{"compound": "La2NiSb2", "space_group": "#194", "method": "DFT-r2SCAN", "unit cell volume (10 atoms) [Å³]": 281.7, "volume per atom [Å³]": 28.17}
{"compound": "PdPb2", "space_group": "#140", "method": "PET-MAD-S 1.6 (machine-learned potential)", "unit cell volume (12 atoms) [Å³]": 282.8, "volume per atom [Å³]": 23.57}
{"compound": "Mn2NiPt9", "space_group": "#164", "method": "DFT-PBEsol", "unit cell volume (12 atoms) [Å³]": 172.2}
{"compound": "NiPdGe2", "space_group": "P21/m", "method": "DFT-r2SCAN", "unit cell volume (8 atoms) [Å³]": 117.9}
{"compound": "CdGePAs", "space_group": "#24", "method": "DFT-HSE06", "unit cell volume [Å³]": 381.8, "number of formula units Z": 4}
{"compound": "Sn2SiGeO8", "space_group": "#47", "method": "SevenNet-0 (machine-learned potential)", "unit cell volume [Å³]": 129.8, "number of formula units Z": 1}
{"compound": "HfTa7C5", "space_group": "#160", "method": "MACE-MPA-0 (machine-learned potential)", "unit cell volume (hexagonal axes) [Å³]": 516.2, "number of formula units Z": 3}
{"compound": "CsYZnTe3", "space_group": "#63", "method": "PET-MAD-S 1.6 (machine-learned potential)", "unit cell volume (Z = 4) [Å³]": 878.2}